DFT results

With DFT-PBEsol, we obtain for W₂Pd₄CdAu (R3̄m) (SL with (m, n) = (2, 2)) a formation energy of -0.04 eV/atom. With MS-PBEl, we obtain for Si₅C₃ (P3m1) (remark: doubtful: it includes the strain energy of another functional's geometry) a formation energy of 0.14 eV/atom. With r2SCAN+U, we obtain for CaFeGaO4 (Cmcm) a formation energy of -2.30 eV/atom. Calculations on Li₃GaP₂ (Ibam) with DFT-r2SCAN yield a formation energy of -0.67 eV/atom. With HSEsol, we obtain for SrCaSiB₂O₇ (Cmm2) a formation energy of -3.01 eV/atom. Calculations on ZnAl2SnO5 (Pca21) with r2SCAN+rVV10 yield a formation energy of -2.53 eV/atom. Calculations on GdCd₄O(BO₃)₃ (Cm) with DFT-r2SCAN yield a formation energy of -2.21 eV/atom. Calculations on CaPdZnAl (R3m) with DFT-r2SCAN yield a formation energy of -0.59 eV/atom.